compound	symmetry	theory	remark	magnetic moment [μB per formula unit]
PrNi2GeP	P4/nmm	r²SCAN	4f moments left out	0.00
Cs4Pt3Cr3S8	Cmm2	PBE	-	0.00
Zr5Ge4	Pnma	r²SCAN	-	0.00
Cs2VF4	I4/mmm	PBEsol	not the ground state	3.00